{"formula": "BiAlBr6", "sg": "P-1", "case": "electrons", "xc": "r2SCAN + spin-orbit coupling", "S at carrier concentration 1e+18 cm⁻³ and T = 900 K [μV/K]": -685, "S at carrier concentration 1e+19 cm⁻³ and T = 900 K [μV/K]": -486, "S at carrier concentration 1e+20 cm⁻³ and T = 900 K [μV/K]": -287, "S at carrier concentration 1e+21 cm⁻³ and T = 900 K [μV/K]": -72}
{"formula": "Sr2ZnGe2OS6", "sg": "P-421m", "case": "holes", "xc": "HSE06 + spin-orbit coupling", "S at carrier concentration 1e+18 cm⁻³ and T = 600 K [μV/K]": 760, "S at carrier concentration 1e+19 cm⁻³ and T = 600 K [μV/K]": 561, "S at carrier concentration 1e+20 cm⁻³ and T = 600 K [μV/K]": 363, "S at carrier concentration 1e+21 cm⁻³ and T = 600 K [μV/K]": 168}